Calculated properties

Q: What does DFT (r2SCAN) give for ZrCu8In3 (R3m)?
A: The unit cell volume (hexagonal axes) is 526.0 Å³ and the number of atoms in the cell is 36.